Simulation summary

| Compound | Space group | Method | Result |
|---|---|---|---|
| SmCuOTe | P4/nmm | DFT-r2SCAN | conduction-band effective mass parallel to the ab plane 1.1 m_0; c-axis electron effective mass 0.69 m_0 |
| LiTaSiO5 | P2_1/c, no. 14 | DFT-r2SCAN | electron effective mass at 3° from the c axis 0.70 m_0; electron eff. mass (3° off the (100) normal) 1.6 m_0; me*[010] 22 m_0 |
| PdP3O9 | P-1 | DFT-r2SCAN | conduction-band effective mass at 11° from [111] 8.4 m_0; conduction-band effective mass at 32° from [1−1−1] 24 m_0 |
| CdAtBr | P2_1/m, no. 11 | r²SCAN+rVV10 | me*[010] 0.20 m_0; electron eff. mass (3° off the (100) normal) 0.21 m_0; electron effective mass at 3° from the c axis 0.26 m_0 |
| C12H14N4O4 | P-1, no. 2 | r²SCAN+rVV10 | electron effective mass along a 1.6 m_0; conduction-band effective mass 3° off the ac-plane normal 19 m_0 |
| hexagonal GdInO3 | - | DFT-r2SCAN | conduction-band effective mass parallel to the ab plane 0.39 m_0; c-axis electron effective mass 0.42 m_0 |
| C15H18N2O2S | P-1, no. 2 | r²SCAN+rVV10 | electron effective mass at 13° from the a axis 10 m_0; conduction-band effective mass 13° off the ac-plane normal 38 m_0 |
| Al2MoF9 | P-3m1, no. 164 | r²SCAN+U | conduction-band effective mass parallel to the ab plane 4.5 m_0; c-axis electron effective mass 8.6 m_0 |
| MgH4S2Cl2 | C2/m | r²SCAN+rVV10 | me*[010] 0.36 m_0; me* at 28° from the ab-plane normal 0.39 m_0; conduction-band effective mass at 3° from [10−1] 0.47 m_0 |
| SrSeO3 | P2_1/c, no. 14 | r²SCAN+rVV10 | c-axis electron effective mass 1.6 m_0; me*[010] 2.6 m_0; effective electron mass along a* 15 m_0 |
| RuSbAs | Pmn2_1, no. 31 | DFT-r2SCAN | c-axis electron effective mass 0.52 m_0; electron effective mass along a 0.63 m_0; me*[010] 2.0 m_0 |
| C13H16I2N4O | P-1, no. 2 | r²SCAN+rVV10 | electron effective mass at 4° from the c axis 2.9 m_0; electron effective mass along [1−10] 5.6 m_0; conduction-band effective mass at 25° from [110] 43 m_0 |